When Mn3Co2Si3 in P63/mcm is calculated with r2SCAN, the conventional cell volume is 190.1 Å³, the number of atoms in the cell is 16 and the volume per atom is 11.88 Å³. When NaBe2(BO3)F2 in C2 is calculated with r2SCAN+rVV10, the conventional cell volume (72 atoms) is 730.1 Å³ and the volume per atom is 10.14 Å³. When KNaSe in F-43m is calculated with LDA, the cell volume V is 360.8 Å³ and the number of formula units Z is 4. When Cd2InBi in P4/mmm, tetragonal is calculated with HSE12s, the unit cell volume (Z = 1) is 105.5 Å³. We ran r2SCAN+rVV10 on Ag2AuSbS3 in Cc and found that its unit cell volume is 625.0 Å³, its number of atoms in the cell is 28 and its volume per atom is 22.32 Å³. When BaCdSe2 in P63/mmc, hexagonal is calculated with r2SCAN, the volume of the conventional unit cell (8 atoms) is 231.0 Å³ and the volume per atom is 28.88 Å³. We ran r2SCAN+rVV10 on Cs3SbF6 in I4 and found that its conventional cell volume is 458.2 Å³, its number of formula units Z is 2 and its volume per atom is 22.91 Å³. We ran r2SCAN on CaPd3O4 in Pm-3n, cubic and found that its unit-cell volume is 191.2 Å³ and its number of atoms in the cell is 16. We ran r2SCAN on Re3OsN in Pmma and found that its unit cell volume is 251.8 Å³ and its number of formula units Z is 4. When HfTa2WSi2 in Fmm2 is calculated with SCAN+rVV10, the conventional cell volume (24 atoms) is 379.8 Å³. When TaNbMo2Ir4Si4 in Pm is calculated with PBE (remark: doubtful), the cell volume (12 atoms) is 177.2 Å³. When Mg4RhNi2Ag in R-3m, rhombohedral is calculated with r2SCAN, the conventional cell volume (hexagonal axes, Z = 3) is 358.7 Å³.